## MgS2Zn (I-42d)
an estimate of the branch point (r2SCAN) results
charge neutrality level (CNL) measured from the top of the valence band: 2.04 eV